## Hg<sub>3</sub>NpSe<sub>2</sub>Cl<sub>6</sub> [C2/m]
r2SCAN+U results
E<sub>f</sub>: -1.17 eV per atom

## ZrPd<sub>9</sub>In<sub>2</sub> [P4/mmm]
DFT-r2SCAN results
unscreened Drude plasma energy: 3.70 eV
minimum Drude plasma frequency over polarization directions: 2.74 eV
fraction of incident sunlight absorbed by an opaque specimen: 40 %
VLT (10 nm film): 12 %
width of the hyperbolic region: 0.00 eV
avg. Im ε<sub>inter</sub> for λ from 800 to 2500 nm: 35

## C<sub>11</sub>H<sub>19</sub>Cl<sub>2</sub>FeN<sub>2</sub>PS [P-1]
r2SCAN+rVV10 shifted to the HSE06 gap results
refractive index in the long-wavelength limit: 1.68
ion-clamped dielectric constant: 2.82
real refractive index (589 nm): 1.70
birefringence in the long-wavelength limit: 0.136
birefringence at a wavelength of 589 nm: 0.148
Abbe number V<sub>d</sub>: 41

## Zr<sub>3</sub>VCo<sub>8</sub> [R3m]
DFT-r2SCAN results
N_4d(E<sub>F</sub>) of Zr in states/(eV·Zr atom): 0.66
N_3d(E<sub>F</sub>) of V in states/(eV·V atom): 1.00
N_3d(E<sub>F</sub>) of Co in states/(eV·Co atom): 0.86

## MnAl<sub>2</sub>Si [P6<sub>3</sub>/mmc]
DFT-PBEsol results
unit-cell edge length a: 3.971 angstrom
lattice constant c: 7.937 angstrom
ρ: 4.198 g/cc
mean distance to the closest neighbouring atom: 2.454 angstrom

## HoPt<sub>2</sub>Si [Pnma]
DFT-r2SCAN results
unscreened Drude plasma energy: 2.92 eV
minimum Drude plasma frequency over polarization directions: 2.37 eV
lowest plasmon energy: 18.45 eV
fraction of incident sunlight absorbed by an opaque specimen: 49 %
VLT (10 nm film): 23 %
width of the hyperbolic region: 0.00 eV

## MoSSe [Pm]
rev-vdW-DF2 results
E<sub>f</sub>: -0.86 eV per atom

## AgCu<sub>3</sub> [P4/mmm], (110) surface, 11.4 Å thick film
BEEF-vdW results
remark: doubtful
DOS within ~0.2 eV of E<sub>F</sub>: 0.338 states/eV per atom

## rhombohedral MgAl<sub>2</sub>Se<sub>4</sub>(0001) with a tetragonal CoPt(100) overlayer
r2SCAN+rVV10 results
minimum distance across the interface d<sub>min</sub>: 2.49 angstrom
dipole potential step across the interface: 0.834 eV

## Ca<sub>2</sub>Au<sub>5</sub>Si [I4mm]
DFT-r2SCAN results
Bader partial charge averaged over Ca sites: 1.50 e
Bader partial charge averaged over Au sites: -0.87 e
Bader partial charge averaged over Si sites: 1.37 e

## CdGeN2 [I-42d], Sb on Ge's site, in equilibrium with the phases into which the crystal would decompose
r2SCAN with HSE06 band edges results
remark: further charges may be stable
defect formation energy at the valence band maximum (q = 0): 1.92 eV

## ZnBeSi<sub>2</sub>N<sub>4</sub> [I-4], substitutional lithium on the zinc site
r2SCAN with HSE06 band edges results
remark: further charges may be stable
zero-phonon line for electron capture in charge state 0: 3.76 eV
relaxation energy for electron capture in charge state 0: 0.79 eV
mean phonon energy ħω for electron capture at q = 0: 87 meV
lower limit of the Huang-Rhys parameter for electron capture at q = 0: 9.1
classical barrier height E<sub>b</sub> for radiationless electron capture at defect charge 0: 2.77 eV
photoluminescence peak energy for radiative recombination of a conduction-band electron with the defect in charge state 0: 2.96 eV

## Rb<sub>2</sub>YPuO<sub>6</sub> [Fm-3m], absolute temperature 300 K
DFT-r2SCAN results
κ<sub>ph</sub>: 6.8 W/(m K)
phonon thermal conductivity of the isotopically pure crystal: 6.8 W/(m K)
polycrystalline lattice thermal conductivity (100 nm grain size): 4.9 W/(m K)
lattice thermal diffusivity: 3.0 mm²/s
isochoric heat capacity per unit volume: 2.24 MJ/(m³ K)
anharmonic linewidth/frequency (heat-capacity-weighted, %): 1.6

## ZrTi<sub>2</sub>Se<sub>4</sub> [C2/m]
DFT-HSE06 results
max abs(m) in Ti atomic spheres: 0.97 Bohr magnetons
max abs(m) in Zr atomic spheres: 0.18 Bohr magnetons

## Sn<sub>2</sub>AsSe [R-3m]
DFT-PBEsol results
ρ: 6.61 g/cc
energy above the convex hull of competing phases: 36 meV atom⁻¹
density of states at the Fermi level: 0.59 per eV per atom

## HfTeO5 [C2/c]
r2SCAN+rVV10 results
magnetic moment per atom: 0.00 μB/atom

## Pd3CuGa2 [P4/mmm]
HSE12s results
remark: without LO-TO splitting
highest optical phonon frequency at Γ: 200 cm^-1

## Ni<sub>2</sub>Pt<sub>3</sub>Cu<sub>4</sub> [C2/m]
DFT-r2SCAN results
worst-axis ρ<sub>0λ</sub>: 14.7 ×10⁻¹⁶ Ω m²
current spin polarization: 33 %

## InGaAl3Sb5 [Cm]
DFT-HSE06 results
calculated minimum vertical band gap: 1.363 eV

## Hf<sub>2</sub>ZrPd<sub>4</sub>Sb<sub>4</sub> [Pm]
DFT-HSE06 results
calculated energy gap including spin-orbit interaction: 0.00 eV

## amorphous Ge<sub>18</sub>Ga<sub>5</sub>Te<sub>77</sub>
r2SCAN+rVV10 results
remark: a learned potential made the glass
harmonic c<sub>V</sub> at 500 K: 0.215 J/g·K
harmonic c<sub>V</sub> at 600 K: 0.216 J/g·K

## BaMg3Al [P21/m]
DFT-r2SCAN results
abs. cross section per particle volume (small sphere in water, 400–700 nm): 14 μm²/μm³
abs. cross section per particle volume (small sphere in water, 700–1350 nm): 4.9 μm²/μm³

## ScHfSi [P4/nmm]
DFT-r2SCAN results
calculated band gap E<sub>g</sub>: 0.00 eV

## Sc<sub>2</sub>CoPt [Fm-3m]
DFT-r2SCAN results
total DOS at the Fermi energy calculated with SOC: 0.32 per eV per atom
spin-orbit-corrected cohesive energy E<sub>coh</sub>: 5.30 eV per atom